Task: estimate the DFT (PBEsol) result for NaNSe<sub>3</sub> (R-3c).
Answer: D<sub>calc</sub> 3.524 g/cm³, average nearest-neighbour interatomic distance 2.075 Å, cell length a 5.722 Å, unit-cell edge length c 27.31 Å and mean distance between the Se site and its first-shell neighbors 1.846 Å

Task: estimate the PBEsol with the coupling to phonons result for ThPd5 (Cmmm).
Answer: γ 4.45 mJ/(mol K²)